crystal  space group  functional  result
Pd6PtGe2  R-3m  r2SCAN  ΔHf -0.32 eV atom⁻¹
Mg3AuZn  Imma  r2SCAN  DOS(EF) (with SOC) 0.35 per eV per atom